Calculated properties

Compound, Space group, Method, Result
Sc8Sn4TeSe3, "R-3m, rhombohedral", B1WC, unit cell volume (hexagonal axes) 1085 Å³; number of atoms in the cell 48
Ca2HgZn3O6, P3m1, DFT (LDA), unit cell volume 166.4 Å³; number of formula units Z 1